{"formula": "C6H14Cl5MoN2O2", "sg": "P-1", "xc": "r2SCAN+rVV10", "N 2p orbital occupancy per atom": 2.7, "VBM-referenced center of mass of the occupied N 2p partial DOS [eV]": -5.86, "H 1s orbital occupancy per atom": 0.6, "VBM-referenced center of mass of the occupied H 1s partial DOS [eV]": -6.10, "Mo 4d orbital occupancy per atom": 3.8, "VBM-referenced center of mass of the occupied Mo 4d partial DOS [eV]": -4.12}
{"formula": "PbFe3(PO4)(SO4)(OH)6", "sg": "R3m, No. 160", "case": "300 K", "xc": "r2SCAN+U", "lattice thermal conductivity κL of an individual 100 nm crystallite along the a axis [W m-1 K-1]": 1.1, "lattice thermal conductivity along the b axis within a single 100 nm grain [W m-1 K-1]": 1.1, "lattice thermal conductivity along the c axis within a single 100 nm grain [W m-1 K-1]": 0.92}